DFT results

| Formula | Symmetry | Case | Method | Remark | Result |
|---|---|---|---|---|---|
| tetragonal LuCo4B4 (lutetium cobalt boride) | P4_2/nmc | - | r²SCAN | - | modulus of rigidity 116 GPa; E 300 GPa; Poisson's ratio ν 0.29; D_calc 8.91 g/cm³; bulk modulus −V(∂P/∂V) 243 GPa; universal anisotropic index 0.80 |
| orthorhombic TaMoN2 (tantalum molybdenum nitride) | Pmm2 | Pmm2 order with 50% unlike pairs | r²SCAN | - | computed band gap 0.00 eV |
| hexagonal tricobalt nitride | P6_322 | - | r²SCAN | doubtful | minimum optical phonon frequency ω_min at the Γ point (imaginary modes negative) -669.9 1/cm |
| monoclinic BiIn3S6 (bismuth indium sulfide) | P2_1/m | - | r2SCAN+rVV10 | - | slope of ω(P) for the highest-energy phonon 7.3 cm-1/GPa; mode Grüneisen parameter of the highest-frequency phonon 0.66; lowest Grüneisen parameter among modes from 50 cm-1 upward -0.5; B 32 GPa |
| orthorhombic PrRhSi2 (praseodymium rhodium silicide) | Cmcm | - | r²SCAN | - | density of electronic states at εF 0.43 per eV per atom |
| tetragonal intermetallic HfPd6Ga | P4/mmm | (101) surface | r²SCAN | - | work function φ 4.58 eV |
| MoNi4Pt4 | I4/mmm | - | r²SCAN | - | magnetization 0.26 T; spin polarization ratio at the Fermi level -30 % |
| V3Te2 | I4/mmm | neutral V vacancy (9-fold site), 25-atom cell, Te-rich | vdW-DF2 | doubtful: it includes the strain energy of another functional's geometry | E_form 1.03 eV |